DFT results

AgScS<sub>2</sub> (P-3m1, no. 164), Mn<sub>Sc</sub> defect; r2SCAN with HSE06 band edges; trap level E<sub>t</sub> − E<sub>v</sub> (0/+1): 0.47 eV; trap depth E<sub>c</sub> − E<sub>t</sub> (0/+1): 1.46 eV
YSbSe3 (P21/m), Te on Sb's site; DD-RSH-CAM (remark: further charges may be stable); trap level E<sub>t</sub> − E<sub>v</sub> (-1/+1): 0.71 eV; trap depth E<sub>c</sub> − E<sub>t</sub> (-1/+1): 0.75 eV
BiZn2VO6 (P-1), V on Zn's site, site 2i at 0.28 0.39 0.67; r2SCAN with HSE06 band edges; trap level E<sub>t</sub> − E<sub>v</sub> (-1/0): 3.34 eV; trap depth E<sub>c</sub> − E<sub>t</sub> (-1/0): 0.70 eV
K8At5Br3 (R-3m), Sr on K's site, site 6c at 0 0 0.26; HSE06 hybrid DFT; trap level E<sub>t</sub> − E<sub>v</sub> (0/+1): 3.85 eV; trap depth E<sub>c</sub> − E<sub>t</sub> (0/+1): 0.16 eV
AgIn<sub>2</sub>PSe<sub>2</sub> (I-4m2, no. 119), V<sub>Ag</sub> defect; HSE06 hybrid DFT; trap level E<sub>t</sub> − E<sub>v</sub> (-1/0): 0.06 eV; trap depth E<sub>c</sub> − E<sub>t</sub> (-1/0): 0.80 eV
β-Ga2O3 (C2/m), C on O's site next to Ca on Ga's site; PBE0 (remark: the host may rearrange around C_O–Ca_Ga(+3); C_O–Ca_Ga(+3) may not be converged; the host may rearrange around C_O–Ca_Ga(+1)); trap level E<sub>t</sub> − E<sub>v</sub> (+1/+3): 2.86 eV
W<sub>2</sub>MoSe<sub>6</sub> (P-6m2, no. 187), Ni<sub>W</sub> defect; r2SCAN+rVV10 with HSE06 band edges; trap level E<sub>t</sub> − E<sub>v</sub> (+1/+2): 0.15 eV; trap depth E<sub>c</sub> − E<sub>t</sub> (+1/+2): 1.38 eV; trap level E<sub>t</sub> − E<sub>v</sub> (0/+1): 0.28 eV; trap depth E<sub>c</sub> − E<sub>t</sub> (0/+1): 1.25 eV; trap level E<sub>t</sub> − E<sub>v</sub> (-1/0): 0.80 eV; trap depth E<sub>c</sub> − E<sub>t</sub> (-1/0): 0.74 eV
Cd<sub>2</sub>ZnTe<sub>3</sub> (Cc, no. 9), Li<sub>Zn</sub> defect; DD-RSH-CAM; trap level E<sub>t</sub> − E<sub>v</sub> (-1/0): 0.05 eV; trap depth E<sub>c</sub> − E<sub>t</sub> (-1/0): 2.13 eV
Mg3Sb2 (P-3m1), Li on Mg's site, site 1a at 0 0 0; HSE06 hybrid DFT; trap level E<sub>t</sub> − E<sub>v</sub> (-1/0): 0.00 eV; trap depth E<sub>c</sub> − E<sub>t</sub> (-1/0): 0.62 eV
cubic Y<sub>2</sub>O<sub>3</sub>, Ba<sub>Y</sub> defect, site 8a at 0 0 0; HSE06 hybrid DFT (remark: further charges may be stable); trap level E<sub>t</sub> − E<sub>v</sub> (0/+1): 0.18 eV; trap depth E<sub>c</sub> − E<sub>t</sub> (0/+1): 5.48 eV; trap level E<sub>t</sub> − E<sub>v</sub> (-1/0): 0.78 eV; trap depth E<sub>c</sub> − E<sub>t</sub> (-1/0): 4.87 eV
Ba4In2Te2Se5 (P4/mbm), Nd on In's site; r2SCAN+rVV10 with HSE06 band edges (remark: further charges may be stable; 4f levels left out); trap level E<sub>t</sub> − E<sub>v</sub> (0/+1): 0.16 eV; trap depth E<sub>c</sub> − E<sub>t</sub> (0/+1): 2.50 eV
amorphous Ta2O5, Fe on Ta's site, mean over sites; HSE06 hybrid DFT (remark: this method failed its lab check; a learned potential made the glass); trap level E<sub>t</sub> − E<sub>v</sub> (-1/0): 1.35 eV; trap depth E<sub>c</sub> − E<sub>t</sub> (-1/0): 3.53 eV; trap level E<sub>t</sub> − E<sub>v</sub> (-2/-1): 1.55 eV; trap depth E<sub>c</sub> − E<sub>t</sub> (-2/-1): 3.34 eV; trap level E<sub>t</sub> − E<sub>v</sub> (-3/-2): 3.81 eV; trap depth E<sub>c</sub> − E<sub>t</sub> (-3/-2): 1.07 eV
Tm<sub>3</sub>B<sub>5</sub>O<sub>12</sub> (Pmna, no. 53), O<sub>i</sub> defect; r2SCAN with HSE06 band edges (remark: 4f levels left out); trap level E<sub>t</sub> − E<sub>v</sub> (-2/-1): 4.00 eV; trap depth E<sub>c</sub> − E<sub>t</sub> (-2/-1): 3.17 eV
CaZnOS (P63mc), O on S's site; DD-RSH-CAM (remark: further charges may be stable); trap level E<sub>t</sub> − E<sub>v</sub> (0/+2): 0.19 eV; trap depth E<sub>c</sub> − E<sub>t</sub> (0/+2): 4.78 eV; trap level E<sub>t</sub> − E<sub>v</sub> (-2/0): 4.56 eV; trap depth E<sub>c</sub> − E<sub>t</sub> (-2/0): 0.41 eV
Hf<sub>3</sub>O<sub>3</sub>N<sub>2</sub> (Cm, no. 8), Ce<sub>Hf</sub> defect, site 2a at 0.06 0 0.69; r2SCAN with HSE06 band edges; trap level E<sub>t</sub> − E<sub>v</sub> (-4/-3): 4.48 eV; trap depth E<sub>c</sub> − E<sub>t</sub> (-4/-3): 0.07 eV
SrCa<sub>2</sub>O<sub>3</sub> (P-3m1, no. 164), La<sub>Ca</sub> defect; r2SCAN with HSE06 band edges (remark: further charges may be stable); trap level E<sub>t</sub> − E<sub>v</sub> (0/+1): 4.97 eV; trap depth E<sub>c</sub> − E<sub>t</sub> (0/+1): 0.03 eV
CaMg<sub>3</sub>SiN<sub>4</sub> (I4<sub>1</sub>/a, no. 88), V<sub>Si</sub> defect; r2SCAN with HSE06 band edges (remark: further charges may be stable); trap level E<sub>t</sub> − E<sub>v</sub> (-1/+1): 2.07 eV; trap depth E<sub>c</sub> − E<sub>t</sub> (-1/+1): 1.64 eV; trap level E<sub>t</sub> − E<sub>v</sub> (-4/-3): 2.61 eV; trap depth E<sub>c</sub> − E<sub>t</sub> (-4/-3): 1.10 eV
NaErS2 (R-3m), P on S's site; HSE06 hybrid DFT (remark: further charges may be stable; 4f levels left out); trap level E<sub>t</sub> − E<sub>v</sub> (0/+2): 0.67 eV; trap depth E<sub>c</sub> − E<sub>t</sub> (0/+2): 2.59 eV; trap level E<sub>t</sub> − E<sub>v</sub> (-1/0): 1.22 eV; trap depth E<sub>c</sub> − E<sub>t</sub> (-1/0): 2.03 eV
Na<sub>3</sub>NdSc<sub>2</sub>Te<sub>6</sub> (C2/m, no. 12), V<sub>Te</sub> defect, site 8j at 0.25 0.18 0.27; r2SCAN+rVV10 with HSE06 band edges (remark: further charges may be stable; 4f levels left out); trap level E<sub>t</sub> − E<sub>v</sub> (+1/+2): 1.40 eV; trap depth E<sub>c</sub> − E<sub>t</sub> (+1/+2): 0.12 eV; trap level E<sub>t</sub> − E<sub>v</sub> (0/+1): 1.49 eV; trap depth E<sub>c</sub> − E<sub>t</sub> (0/+1): 0.03 eV
SnPO3F (P21/c), interstitial Sn; HSE06 hybrid DFT; trap level E<sub>t</sub> − E<sub>v</sub> (-2/-1): 3.56 eV; trap depth E<sub>c</sub> − E<sub>t</sub> (-2/-1): 0.89 eV
rocksalt SrSe, Li<sub>i</sub> defect; r2SCAN+rVV10 with HSE06 band edges; trap level E<sub>t</sub> − E<sub>v</sub> (0/+1): 3.02 eV; trap depth E<sub>c</sub> − E<sub>t</sub> (0/+1): 0.05 eV
CdSbS2Cl (Pnma), O on Cl's site; r2SCAN with HSE06 band edges (remark: further charges may be stable); trap level E<sub>t</sub> − E<sub>v</sub> (-1/+3): 0.53 eV; trap depth E<sub>c</sub> − E<sub>t</sub> (-1/+3): 1.88 eV
YSc2In3Se6 (C2/m), Zr on Sc's site; r2SCAN+rVV10 with HSE06 band edges; trap level E<sub>t</sub> − E<sub>v</sub> (0/+1): 0.30 eV; trap depth E<sub>c</sub> − E<sub>t</sub> (0/+1): 0.43 eV
HfZr<sub>3</sub>O<sub>8</sub> (P1, no. 1), V<sub>Zr</sub> defect, site 1a at 0.0 0.5 0.56; HSE06 hybrid DFT; trap level E<sub>t</sub> − E<sub>v</sub> (-1/0): 1.68 eV; trap depth E<sub>c</sub> − E<sub>t</sub> (-1/0): 3.88 eV; trap level E<sub>t</sub> − E<sub>v</sub> (-2/-1): 1.79 eV; trap depth E<sub>c</sub> − E<sub>t</sub> (-2/-1): 3.77 eV; trap level E<sub>t</sub> − E<sub>v</sub> (-4/-2): 1.94 eV; trap depth E<sub>c</sub> − E<sub>t</sub> (-4/-2): 3.62 eV